DFT results

* F6LiNaV (P312): PBEsol+DMFT largest lasting moment of a d shell in the paramagnet 0.987 μB, largest instantaneous moment of a d shell 1.386 μB
* A15 Nb3Pt: PBEsol+DMFT largest lasting moment of a d shell in the paramagnet 0.138 μB, largest instantaneous moment of a d shell 1.738 μB, mass enhancement of the quasiparticles 1.128
* RhSiTa4 (I422): PBEsol+DMFT largest lasting moment of a d shell in the paramagnet 0.032 μB, largest instantaneous moment of a d shell 1.266 μB, mass enhancement of the quasiparticles 1.007
* Fe2MnNi5Pt2 (P4/mmm): PBEsol+DMFT largest lasting moment of a d shell in the paramagnet 3.331 μB, largest instantaneous moment of a d shell 3.534 μB
* CrRbSe2 (R3m): PBEsol+DMFT largest lasting moment of a d shell in the paramagnet 3.276 μB, largest instantaneous moment of a d shell 3.465 μB
* CV2 (P-3m1), Se-for-C substitution (Se_C), 1 out of 9: PBEsol+DMFT largest lasting moment of a d shell in the paramagnet 0.115 μB, largest instantaneous moment of a d shell 1.816 μB
* α-chromium: PBEsol+DMFT largest lasting moment of a d shell in the paramagnet 0.135 μB, largest instantaneous moment of a d shell 1.926 μB
* Zn3CuS4 (P-43m), +3% uniaxial strain along [111]: PBEsol+DMFT largest lasting moment of a d shell in the paramagnet 0.059 μB, largest instantaneous moment of a d shell 0.462 μB, mass enhancement of the quasiparticles 1.032
* MoPt3 (Pmmm), (110) surface, 4.5 Å film: PBEsol+DMFT largest lasting moment of a d shell in the paramagnet 0.166 μB, largest instantaneous moment of a d shell 1.814 μB, mass enhancement of the quasiparticles 1.062
* Cd4Cu2OS5 (C2/m), external pressure of 2.5 GPa: PBEsol+DMFT largest lasting moment of a d shell in the paramagnet 0.025 μB, largest instantaneous moment of a d shell 0.547 μB, mass enhancement of the quasiparticles 1.031
* C2InNb4P (P-6m2): PBEsol+DMFT largest lasting moment of a d shell in the paramagnet 0.089 μB, largest instantaneous moment of a d shell 1.700 μB, mass enhancement of the quasiparticles 1.077
* AlHfNb (Imma): PBEsol+DMFT largest lasting moment of a d shell in the paramagnet 0.170 μB, largest instantaneous moment of a d shell 1.782 μB, mass enhancement of the quasiparticles 1.093